Simulation summary

Task: estimate the DFT (r2SCAN) result for SrAu2Ge2 (I4/mmm, tetragonal).
Answer: hull distance 0.0 meV atom⁻¹, energy of cohesion 3.79 eV/atom, electronic density of states at the Fermi level N(EF) 0.30 per eV per atom, unrenormalised electronic heat capacity coefficient 3.55 mJ/(mol K²), mass per unit volume 9.70 g/cm³ and E_form (SOC) -0.521 eV/atom
As measured, it has a density of 9.89 g/cm³ (ThCr2Si2 type, X-ray density, X-ray diffraction).

Q: What does DFT (r2SCAN) give for SrCa10Mg2 (Fmmm, orthorhombic)?
A: The hull distance is 75 meV atom⁻¹, the energy of cohesion is 1.96 eV/atom, the electronic density of states at the Fermi level N(EF) is 1.12 per eV per atom, the unrenormalised electronic heat capacity coefficient is 34.2 mJ/(mol K²) and the mass per unit volume is 1.64 g/cm³.

Task: estimate the DFT (r2SCAN) result for LiNbO2 (P63/mmc).
Answer: vibrational entropy at 50 K 1.2 J/(mol K), vibrational entropy at 100 K 7.2 J/(mol K), vibrational entropy at 200 K 32.0 J/(mol K), vibrational entropy at 298 K 58.0 J/(mol K), vibrational entropy at 600 K 117.2 J/(mol K) and vibrational entropy at 1000 K 165.6 J/(mol K)

Q: What does DFT (r2SCAN) give for Mg2Ir3Zn6 (C2/m, monoclinic)?
A: The hull distance is 73 meV atom⁻¹, the energy of cohesion is 3.33 eV/atom, the electronic density of states at the Fermi level N(EF) is 0.37 per eV per atom, the unrenormalised electronic heat capacity coefficient is 9.6 mJ/(mol K²), the mass per unit volume is 10.8 g/cm³ and the E_form (SOC) is -0.263 eV/atom.

Q: What does PBEsol+DMFT at 600 K with a fixed double counting give for Sr3Ni4Zn4 (I-43m)?
A: The magnetic-ion share of the DMFT DOS at the gap edge where that share is smaller (0 if gapless or if a wide band sets the gap) is 0.00 % and the electronic heat capacity coefficient by DMFT is 26.5 mJ/(mol K²).

Q: What does r2SCAN+U give for CrNbO4 (I41md, tetragonal)?
A: The vibrational entropy at 50 K is 4.2 J/(mol K), the vibrational entropy at 100 K is 18.6 J/(mol K), the vibrational entropy at 200 K is 58.8 J/(mol K), the vibrational entropy at 298 K is 97.8 J/(mol K), the vibrational entropy at 600 K is 186.0 J/(mol K) and the vibrational entropy at 1000 K is 258.0 J/(mol K).

Q: What does DFT (r2SCAN) give for BaMgIn11 (C2/m, monoclinic)?
A: The hull distance is 53 meV atom⁻¹, the energy of cohesion is 2.49 eV/atom, the electronic density of states at the Fermi level N(EF) is 0.41 per eV per atom, the unrenormalised electronic heat capacity coefficient is 12.5 mJ/(mol K²) and the mass per unit volume is 6.59 g/cm³.

Q: What does DFT (r2SCAN) give for Mg4Pt5Cu (P4/mmm)?
A: The hull distance is 20 meV atom⁻¹, the energy of cohesion is 4.68 eV/atom, the electronic density of states at the Fermi level N(EF) is 0.26 per eV per atom, the unrenormalised electronic heat capacity coefficient is 6.1 mJ/(mol K²), the mass per unit volume is 12.56 g/cm³ and the E_form (SOC) is -0.725 eV/atom.

Q: What does r2SCAN, harmonic give for AgHg2BSe4 (I-4, tetragonal)?
A: The ω_upper/ω_lower of the lowest phonon gap (r2SCAN, 1 if none) is 1.11, the zero-point energy (ZPE) calculated with r2SCAN is 30.4 meV atom⁻¹ and the lattice vibrational entropy (r2SCAN, T = 298 K) is 338.4 J/(mol K).

Task: estimate the DFT (r2SCAN) result for Mg8Pt2Au (Immm, orthorhombic).
Answer: hull distance 29 meV atom⁻¹, energy of cohesion 3.15 eV/atom, electronic density of states at the Fermi level N(EF) 0.32 per eV per atom, unrenormalised electronic heat capacity coefficient 8.5 mJ/(mol K²), mass per unit volume 6.39 g/cm³ and E_form (SOC) -0.553 eV/atom

Q: What does DFT (r2SCAN) give for Ce2EuS2F4 (I4/mmm, tetragonal)?
A: The hull distance is 17 meV atom⁻¹, the energy of cohesion is 5.78 eV/atom, the electronic density of states at the Fermi level N(EF) is 0.82 per eV per atom, the unrenormalised electronic heat capacity coefficient is 17.37 mJ/(mol K²) and the mass per unit volume is 5.97 g/cm³.

Task: estimate the PBEsol+DMFT result for VMoMnGe (F-43m, cubic) (remark: not the ground state).
Answer: Sommerfeld coefficient γ 17.160 mJ/(mol K²)

Q: What does DFT (r2SCAN) give for Gd2Ge2O7 (Fd-3m)?
A: The vibrational entropy at 50 K is 13 J/(mol K), the vibrational entropy at 100 K is 47 J/(mol K), the vibrational entropy at 200 K is 129 J/(mol K), the vibrational entropy at 298 K is 202 J/(mol K), the vibrational entropy at 600 K is 365 J/(mol K) and the vibrational entropy at 1000 K is 498 J/(mol K).

Task: estimate the DFT (r2SCAN) result for Sc3HfSi8 (Pmm2).
Answer: hull distance 48 meV atom⁻¹, energy of cohesion 5.18 eV/atom, electronic density of states at the Fermi level N(EF) 0.29 per eV per atom, unrenormalised electronic heat capacity coefficient 8.2 mJ/(mol K²), mass per unit volume 4.47 g/cm³ and E_form (SOC) -0.529 eV/atom

Task: estimate the DFT (r2SCAN) result for Zr3Si (P42/n).
Answer: hull distance 24 meV atom⁻¹, energy of cohesion 6.03 eV/atom, electronic density of states at the Fermi level N(EF) 1.02 per eV per atom, unrenormalised electronic heat capacity coefficient 9.60 mJ/(mol K²) and mass per unit volume 6.06 g/cm³

Q: What does DFT (r2SCAN) give for Nb5Si3 (I4/mcm, tetragonal)?
A: The hull distance is 44 meV atom⁻¹, the energy of cohesion is 6.46 eV/atom, the electronic density of states at the Fermi level N(EF) is 0.47 per eV per atom, the unrenormalised electronic heat capacity coefficient is 8.80 mJ/(mol K²) and the mass per unit volume is 7.13 g/cm³.
Experimentally, it has a density of 7.09 g/cm³ (α, tetragonal, X-ray).